DFT results

Formula; Symmetry; Theory; Result
BiSF; Pnma; r²SCAN+rVV10; "mean on site force constant (Bi) 110 N/m; mean on site force constant (S) 108 N/m; mean on site force constant (F) 56 N/m"
YSc4Mg5; P4/mmm; r2SCAN; "magnetisation 0.015 T; spin polarisation at Fermi level -2 %"
K3USe4; P2/c; r²SCAN+rVV10; "energy above hull 0.0 meV/atom; cohesive energy 3.95 eV/atom; density 4.42 g/cm³; formation energy with spin-orbit coupling -1.517 eV/atom"
CrPt6Au; P4/mmm; r2SCAN; "elastic constant (C11) 306 GPa; elastic constant (C12) 208 GPa; elastic constant (C13) 199 GPa; elastic constant (C33) 302 GPa; elastic constant (C44) 73.1 GPa; elastic constant (C66) 86.7 GPa"
V3WIr4; Cmmm; r²SCAN+SOC; spin magnetisation 0.08 T
InVO4; Cmcm; r2SCAN; electronic permittivity by r2SCAN 3.86
Ba2LaFeO5; P2_1/c; HSE06; "sizes of the largest moments within atomic spheres (Fe) 3.75 μB; sizes of the largest moments within atomic spheres (O) 0.18 μB"
Fr2AgBiBr6; Fm-3m; PBEsol; "hole mass (harmonic mean over directions) 0.351 m_e; shear modulus (Hill average) 9.83 GPa; Young's modulus (Hill average) 26.29 GPa; elastic constant C11 45.14 GPa; elastic constant C12 17.76 GPa; elastic constant C44 7.86 GPa"
C7H13BCl3NTi; P2_1; r²SCAN+rVV10; "quadrupole coupling size (Ti) 13.1 MHz; highest NQR line (Ti) 2.59 MHz; field gradient Vzz (B) 2.92 ×10²¹ V/m²; field gradient's asymmetry (B) 0.74; quadrupole coupling size (B) 2.86 MHz; highest NQR line (B) 1.56 MHz"
RbNaTa2O6; Fm-3m; PBEsol; bulk modulus 204 GPa
cubic SiGe (110) on top of cubic LiF (100); -; r²SCAN+rVV10; "work of separation 0.244 J/m²; shortest distance across 1.73 Å; interface dipole 1.91 eV"
SrMgGa2; R3m; PBEsol; lowest optical phonon at the zone centre (negative if imaginary) 78.53 cm⁻¹
Al6PAs5; P-4m2; GFN1-xTB (tight binding); "elastic constant C44 39.48 GPa; Poisson's ratio (Hill average) 0.311; Vickers hardness (empirical estimate) 4.423 GPa; longitudinal speed of sound in a polycrystal 5.423 km/s; transverse speed of sound in a polycrystal 2.839 km/s; elastic Debye temperature 339.4 K"
BiMo2F11; Ibam; r²SCAN+U; "energy above hull 14 meV/atom; density 5.02 g/cm³; formation energy with spin-orbit coupling -2.612 eV/atom"
Ca2Pd4SnGe3; P-4m2; r2SCAN; states at the Fermi level 0.42 per eV per atom
CoInGa2O6; C2/c; HSE06; calculated band gap 3.17 eV